{"compound": "orthorhombic Cs5P2I2", "space_group": "Cmce", "method": "r2SCAN+rVV10", "energy above hull [meV/atom]": 26, "cohesive energy [eV/atom]": 2.61, "density [g/cm³]": 4.12, "formation energy with spin-orbit coupling [eV/atom]": -1.061}
{"compound": "Sr2ZnPdO5", "space_group": "Cmc21", "system": "N on O's site, site 4a at 0 0.27 0.03", "method": "r2SCAN with HSE06 band edges", "emission width at 300 K (hole capture at charge -1) [eV]": 0.40}
{"compound": "orthorhombic Sc3AlTe6", "space_group": "Cmc21", "method": "r2SCAN + SOC", "valence spin splitting [meV]": 0.00, "valence spin splitting coefficient α [eV Å]": 0.19, "conduction spin splitting [meV]": 0.00, "conduction spin splitting coefficient α [eV Å]": 0.08}
{"compound": "β-AlGaO3/β-Al0.25Ga1.75O3, pseudomorphic on β-Al0.25Ga1.75O3(−201)", "method": "a dielectric-dependent hybrid + SOC", "electron barrier from the first layer into the second [eV]": -0.712, "computed first layer's gap [eV]": 6.143, "computed second layer's gap [eV]": 5.306}
{"compound": "BeO", "system": "H migration by the interstitial mechanism, wurtzite, charge -1", "method": "RPA+ on HSE06's orbitals", "remark": "this method missed its lab check", "migration barrier (within the (0 0 1) plane) [eV]": 1.40}
{"compound": "Gd3Si5/InAlAs2 (001) contact", "method": "r2SCAN with HSE06 band edges", "remark": "this method failed a lab check: a barrier's change between two contacts on one III–V crystal; this method failed a lab check: a barrier's change between two nitrides or other such compounds on Si or Ge; 4f levels left out", "electron barrier [eV]": 0.364, "hole barrier [eV]": 0.996}
{"compound": "SrMg2InSn2", "space_group": "P-3m1", "method": "r2SCAN", "quadrupole coupling size (Mg) [MHz]": 1.54, "highest NQR line (Mg) [MHz]": 0.462, "field gradient Vzz (In) [×10²¹ V/m²]": 2.75, "field gradient's asymmetry (In)": 0.00, "quadrupole coupling size (In) [MHz]": 51.4, "highest NQR line (In) [MHz]": 8.56}
{"compound": "monoclinic FrCoVF6", "space_group": "C2/m", "method": "r2SCAN+U", "energy above hull [meV/atom]": 0.0, "density [g/cm³]": 5.13, "formation energy with spin-orbit coupling [eV/atom]": -2.940}